Calculated properties

| Formula | Symmetry | Theory | Remark | Result |
|---|---|---|---|---|
| TmFe2In | Fm-3m, cubic | r2SCAN+rVV10 | doubtful | volume of the unit cell 275.7 Å³; number of atoms in the cell 16 |
| MnFe2Ni9 | P-3m1, trigonal | PBEsol | - | unit-cell volume (Z = 1) 128.1 Å³ |
| NaLaScNbO6 | R3 | r2SCAN | - | unit cell volume (hexagonal axes, Z = 3) 405.8 Å³ |
| ZrCuGe | I4/mmm, tetragonal | PBEsol | - | volume of the unit cell (Z = 4) 191.9 Å³ |
| MoVP2I2 | P-6m2, hexagonal | rev-vdW-DF2 | - | unit-cell volume (Z = 1) 143.1 Å³; volume per atom 23.85 Å³ |
| NiCu4 | R-3m | MACE-MPA-0 (machine-learned potential) | - | unit-cell volume (hexagonal axes) 176.4 Å³; number of atoms in the cell 15 |
| CaTiN2 | Pmmn | BLYP | - | unit cell volume (Z = 2) 112.2 Å³; volume per atom 14.03 Å³ |
| rhombohedral Bi | R-3m, rhombohedral | PBE | - | volume of the conventional unit cell (hexagonal axes, 6 atoms) 220.6 Å³ |
| Ti3V2CN4 | R3m, rhombohedral | PBEsol | - | volume of the conventional unit cell (hexagonal axes) 270.7 Å³; number of atoms in the cell 30 |
| Ti12CuNi3 | I4/mmm, tetragonal | EAM (force field) | - | unit cell volume 513.1 Å³; number of atoms in the cell 32; volume per atom 16.03 Å³ |
| HfWSi | Fmmm | PET-OMat-S (machine-learned potential) | - | unit-cell volume 389.5 Å³; number of formula units Z 8 |
| K2CoO3 | Cmcm, orthorhombic | r2SCAN | - | unit-cell volume 356.4 Å³; number of formula units Z 4; volume per atom 14.85 Å³ |
| GeTe2O8 | C2/m, monoclinic | vdW-DF3-opt2 | - | cell volume 284.2 Å³; number of formula units Z 2 |
| Sn3TeSe5 | R3, rhombohedral | rVV10 | doubtful: it relaxed to a cell whose proportions differ from the given one's by over 8% | cell volume (hexagonal axes) 755.1 Å³; number of formula units Z 3 |
| SrSnSe2 | P21/m, monoclinic | vdW-DF-cx | - | unit cell volume 229.9 Å³; number of atoms in the cell 8 |
| Ag14CuIn6Ga7O28 | P-3, trigonal | r2SCANh | - | volume of the conventional unit cell 728.0 Å³; number of formula units Z 1; volume per atom 13.00 Å³ |
| MgCd2ZnO4 | Cm, monoclinic | MACE-MPA-0 (machine-learned potential) | - | volume of the unit cell 232.8 Å³; number of formula units Z 2 |
| hexagonal NbB2 | - | WC | - | unit cell volume (3 atoms) 27.32 Å³ |
| CsRbLi2SiO4 | P-1, triclinic | MACE-MPA-0+D3(BJ) (machine-learned potential) | - | conventional cell volume (18 atoms) 269.8 Å³ |
| Tl3(CO3)F | P63/m | r2SCAN | - | cell volume (16 atoms) 294.1 Å³ |
| HfTi2NiPd3As4 | Pm, monoclinic | r2SCAN | - | conventional cell volume (11 atoms) 181.8 Å³ |
| Mg3Ni3MnO8 | R-3m | PBE+U | - | unit cell volume (hexagonal axes, Z = 3) 449.1 Å³ |
| CdZn2S2Se | R3m, rhombohedral | HSE06 | - | volume of the conventional unit cell (hexagonal axes, Z = 3) 407.8 Å³ |
| Sc3HfZr2Ir6 | C2/m, monoclinic | PET-MAD-S 1.6 (machine-learned potential) | - | unit cell volume (24 atoms) 414.2 Å³; volume per atom 17.26 Å³ |